DFT results

When Mg5B3O9F in Pnma, no. 62 is calculated with r²SCAN, the conventional cell volume (Z = 4) is 673.9 Å³.
We ran r2SCAN+U on Mo11Al12FeO36 in Cm, no. 8 and found that its conventional cell volume (Z = 2) is 1428 Å³.
We ran r2SCAN+rVV10 on Cs2LiRhI6 in P-3m1 and found that its conventional cell volume is 376.6 Å³, its number of formula units Z is 1 and its volume per atom is 37.66 Å³.
When Mn2CaP2 in P-3m1, no. 164 is calculated with LDA, the conventional cell volume is 78.52 Å³, the number of formula units Z is 1 and the volume per atom is 15.70 Å³.
We ran PET-OMAD-S (machine-learned potential) on W2MoO9 in P-3m1 and found that its conventional cell volume (12 atoms) is 164.8 Å³.
We ran optPBE-vdW on Y6P3TeS2 in C2/m and found that its conventional cell volume (24 atoms) is 566.5 Å³.
We ran PBE on ZnMgO2 in Pmc2_1, no. 26 and found that its conventional cell volume is 98.19 Å³ and its number of formula units Z is 2.
When Al5PtCo4 in P4/mmm, no. 123 is calculated with r²SCAN, the conventional cell volume is 118.8 Å³ and the number of formula units Z is 1.
We ran r²SCAN on ReB2-type tungsten diboride in P6_3/mmc, no. 194 and found that its conventional cell volume (6 atoms) is 57.18 Å³.
When CuCdAlSe3 in Cm is calculated with LDA, the conventional cell volume is 273.7 Å³, the number of atoms in the cell is 12 and the volume per atom is 22.81 Å³.
We ran PBEsol on Al2PAs in R3m, no. 160 and found that its conventional cell volume (hexagonal axes) is 259.9 Å³ and its number of formula units Z is 3.
We ran r²SCAN on CrNa4SeCl3 in P4/nmm, no. 129 and found that its conventional cell volume (Z = 2) is 391.9 Å³.
When BaTa2O11As2 in R32, no. 155 is calculated with r²SCAN, the conventional cell volume (hexagonal axes) is 666.7 Å³ and the number of atoms in the cell is 48.
When AlP (aluminum phosphide) in Ima2, no. 46 is calculated with r²SCAN, the conventional cell volume (40 atoms) is 926.4 Å³.
We ran SCAN on HfSnSO in P3m1 and found that its conventional cell volume is 74.97 Å³, its number of atoms in the cell is 4 and its volume per atom is 18.74 Å³.
When AgNbHf in P4/nmm, no. 129 is calculated with GAM, the conventional cell volume (6 atoms) is 117.3 Å³ and the volume per atom is 19.55 Å³.